DFT results

TiNbPd4 in Cmmm / SOGGA / unit cell volume: 181.2 Å³ / number of formula units Z: 2 / volume per atom: 15.10 Å³
K3Cu2AgC6 in C2/m / r2SCAN+D4 / unit cell volume: 539.3 Å³ / number of formula units Z: 2